Computed values

1. Sc₄Bi₂AsTe [No. 10]: r2SCAN+rVV10 V_zz at the As nucleus -0.85 ×10²¹ V/m², EFG asymmetry parameter η at the As site 0.16, As NQCC (absolute value) 6.41 MHz, highest As NQR frequency 3.22 MHz, V_zz at the Te nucleus -2.96 ×10²¹ V/m², EFG asymmetry parameter η at the Te site 0.26
2. CsCuHfTeSe₂ [No. 11]: r2SCAN+rVV10 V_zz at the Te nucleus 11.3 ×10²¹ V/m², EFG asymmetry parameter η at the Te site 0.84